{"compound": "rhombohedral AlRhF6", "space_group": "R-3", "system": "T/K = 600", "method": "r²SCAN", "frequency below which phonons contribute 50% of κ_L in 100 nm grains [cm-1]": 97, "frequency below which phonons contribute 90% of κ_L in 100 nm grains [cm-1]": 304}
{"compound": "trigonal Pr2O2Se", "space_group": "P-3m1", "system": "T/K = 600", "method": "r²SCAN", "frequency below which phonons contribute 50% of κ_L in 100 nm grains [cm-1]": 85, "frequency below which phonons contribute 90% of κ_L in 100 nm grains [cm-1]": 135}
{"compound": "tetragonal CdGa2SnAs4", "space_group": "I-42m", "system": "T/K = 600", "method": "r2SCAN+rVV10", "frequency below which phonons contribute 50% of κ_L in 100 nm grains [cm-1]": 50, "frequency below which phonons contribute 90% of κ_L in 100 nm grains [cm-1]": 127}
{"compound": "tetragonal TiFe4Si3", "space_group": "P4/mmm", "system": "T/K = 600", "method": "r²SCAN", "frequency below which phonons contribute 50% of κ_L in 100 nm grains [cm-1]": 216, "frequency below which phonons contribute 90% of κ_L in 100 nm grains [cm-1]": 333}
{"compound": "tetragonal Sr2CaBiN", "space_group": "P4/mmm", "system": "T/K = 300", "method": "r2SCAN+rVV10", "frequency below which phonons contribute 50% of κ_L in 100 nm grains [cm-1]": 87, "frequency below which phonons contribute 90% of κ_L in 100 nm grains [cm-1]": 315}
{"compound": "LiBaAgGeS4", "space_group": "I-4", "system": "at 300 K", "method": "r²SCAN", "frequency below which phonons contribute 50% of κ_L in 100 nm grains [cm-1]": 40, "frequency below which phonons contribute 90% of κ_L in 100 nm grains [cm-1]": 101}
{"compound": "orthorhombic MgZnPtO4", "space_group": "Imma", "system": "T/K = 600", "method": "r²SCAN", "frequency below which phonons contribute 50% of κ_L in 100 nm grains [cm-1]": 88, "frequency below which phonons contribute 90% of κ_L in 100 nm grains [cm-1]": 255}
{"compound": "BiAl2S4", "space_group": "P4/nnc", "system": "at 600 K", "method": "r²SCAN", "frequency below which phonons contribute 50% of κ_L in 100 nm grains [cm-1]": 51, "frequency below which phonons contribute 90% of κ_L in 100 nm grains [cm-1]": 264}
{"compound": "orthorhombic CaSiN2", "space_group": "Pbca", "system": "T/K = 300", "method": "r²SCAN", "frequency below which phonons contribute 50% of κ_L in 100 nm grains [cm-1]": 90, "frequency below which phonons contribute 90% of κ_L in 100 nm grains [cm-1]": 495}
{"compound": "BaCo2V2O8", "space_group": "I41/acd", "system": "at 600 K", "method": "r2SCAN+U", "frequency below which phonons contribute 50% of κ_L in 100 nm grains [cm-1]": 55, "frequency below which phonons contribute 90% of κ_L in 100 nm grains [cm-1]": 264}
{"compound": "rhombohedral K3AuSe2", "space_group": "R-3c", "system": "T/K = 300", "method": "r2SCAN+rVV10", "frequency below which phonons contribute 50% of κ_L in 100 nm grains [cm-1]": 30, "frequency below which phonons contribute 90% of κ_L in 100 nm grains [cm-1]": 83}
{"compound": "orthorhombic SrLu2O4", "space_group": "Pnma", "system": "T/K = 600", "method": "r²SCAN", "frequency below which phonons contribute 50% of κ_L in 100 nm grains [cm-1]": 74, "frequency below which phonons contribute 90% of κ_L in 100 nm grains [cm-1]": 161}
{"compound": "monoclinic LaEuI4", "space_group": "C2/c", "system": "T/K = 600", "method": "r2SCAN+rVV10", "frequency below which phonons contribute 50% of κ_L in 100 nm grains [cm-1]": 29, "frequency below which phonons contribute 90% of κ_L in 100 nm grains [cm-1]": 83}
{"compound": "trigonal SnB2O3F2", "space_group": "P31m", "system": "T/K = 300", "method": "r2SCAN+rVV10", "frequency below which phonons contribute 50% of κ_L in 100 nm grains [cm-1]": 123, "frequency below which phonons contribute 90% of κ_L in 100 nm grains [cm-1]": 609}
{"compound": "monoclinic Sr2Mg2P3", "space_group": "C2/m", "system": "T/K = 300", "method": "r²SCAN", "frequency below which phonons contribute 50% of κ_L in 100 nm grains [cm-1]": 68, "frequency below which phonons contribute 90% of κ_L in 100 nm grains [cm-1]": 187}
{"compound": "Ba2NiUO6", "space_group": "Fm-3m", "system": "at 300 K", "method": "r2SCAN+U", "frequency below which phonons contribute 50% of κ_L in 100 nm grains [cm-1]": 101, "frequency below which phonons contribute 90% of κ_L in 100 nm grains [cm-1]": 309}
{"compound": "monoclinic KBiP2S6", "space_group": "P21", "system": "T/K = 300", "method": "r²SCAN", "frequency below which phonons contribute 50% of κ_L in 100 nm grains [cm-1]": 25, "frequency below which phonons contribute 90% of κ_L in 100 nm grains [cm-1]": 74}
{"compound": "monoclinic BiSb3Se6", "space_group": "P21/m", "system": "T/K = 300", "method": "r2SCAN+rVV10", "frequency below which phonons contribute 50% of κ_L in 100 nm grains [cm-1]": 37, "frequency below which phonons contribute 90% of κ_L in 100 nm grains [cm-1]": 106}
{"compound": "orthorhombic Tm2ZnS4", "space_group": "Pnma", "system": "T/K = 600", "method": "r²SCAN", "frequency below which phonons contribute 50% of κ_L in 100 nm grains [cm-1]": 40, "frequency below which phonons contribute 90% of κ_L in 100 nm grains [cm-1]": 97}
{"compound": "monoclinic SrCa4P8", "space_group": "C2/m", "system": "T/K = 600", "method": "r²SCAN", "frequency below which phonons contribute 50% of κ_L in 100 nm grains [cm-1]": 76, "frequency below which phonons contribute 90% of κ_L in 100 nm grains [cm-1]": 185}
{"compound": "trigonal MgMnTeO6", "space_group": "P-31c", "system": "T/K = 300", "method": "r2SCAN+U", "frequency below which phonons contribute 50% of κ_L in 100 nm grains [cm-1]": 115, "frequency below which phonons contribute 90% of κ_L in 100 nm grains [cm-1]": 270}
{"compound": "SrCaAl4O8", "space_group": "Imm2", "system": "at 300 K", "method": "r²SCAN", "frequency below which phonons contribute 50% of κ_L in 100 nm grains [cm-1]": 122, "frequency below which phonons contribute 90% of κ_L in 100 nm grains [cm-1]": 542}
{"compound": "ZnBeS2", "space_group": "Pmn21", "system": "at 600 K", "method": "r²SCAN", "frequency below which phonons contribute 50% of κ_L in 100 nm grains [cm-1]": 78, "frequency below which phonons contribute 90% of κ_L in 100 nm grains [cm-1]": 219}
{"compound": "rhombohedral PaOI2", "space_group": "R3m", "system": "T/K = 600", "method": "r2SCAN+rVV10", "frequency below which phonons contribute 50% of κ_L in 100 nm grains [cm-1]": 60, "frequency below which phonons contribute 90% of κ_L in 100 nm grains [cm-1]": 125}
{"compound": "monoclinic Co2(TeO3)Cl2", "space_group": "P21/m", "system": "T/K = 300", "method": "r2SCAN+U+rVV10", "frequency below which phonons contribute 50% of κ_L in 100 nm grains [cm-1]": 54, "frequency below which phonons contribute 90% of κ_L in 100 nm grains [cm-1]": 183}
{"compound": "monoclinic K3BS3", "space_group": "P21/c", "system": "T/K = 300", "method": "r2SCAN+rVV10", "frequency below which phonons contribute 50% of κ_L in 100 nm grains [cm-1]": 39, "frequency below which phonons contribute 90% of κ_L in 100 nm grains [cm-1]": 129}
{"compound": "trigonal MgMnAsO6", "space_group": "P-31c", "system": "T/K = 300", "method": "r2SCAN+U", "frequency below which phonons contribute 50% of κ_L in 100 nm grains [cm-1]": 122, "frequency below which phonons contribute 90% of κ_L in 100 nm grains [cm-1]": 212}
{"compound": "orthorhombic Sr2ZnSbP", "space_group": "Cmc21", "system": "T/K = 600", "method": "r2SCAN+rVV10", "frequency below which phonons contribute 50% of κ_L in 100 nm grains [cm-1]": 48, "frequency below which phonons contribute 90% of κ_L in 100 nm grains [cm-1]": 118}
{"compound": "monoclinic GaAl2N3", "space_group": "Cm", "system": "T/K = 300", "method": "r²SCAN", "frequency below which phonons contribute 50% of κ_L in 100 nm grains [cm-1]": 193, "frequency below which phonons contribute 90% of κ_L in 100 nm grains [cm-1]": 376}
{"compound": "orthorhombic Ba4TeSe3", "space_group": "Pmmm", "system": "T/K = 600", "method": "r2SCAN+rVV10", "frequency below which phonons contribute 50% of κ_L in 100 nm grains [cm-1]": 51, "frequency below which phonons contribute 90% of κ_L in 100 nm grains [cm-1]": 88}
{"compound": "orthorhombic CaMn2PN", "space_group": "Cmcm", "system": "T/K = 600", "method": "r²SCAN", "frequency below which phonons contribute 50% of κ_L in 100 nm grains [cm-1]": 101, "frequency below which phonons contribute 90% of κ_L in 100 nm grains [cm-1]": 211}
{"compound": "SrMn2F6", "space_group": "P-31m", "system": "at 300 K", "method": "r2SCAN+U", "frequency below which phonons contribute 50% of κ_L in 100 nm grains [cm-1]": 59, "frequency below which phonons contribute 90% of κ_L in 100 nm grains [cm-1]": 174}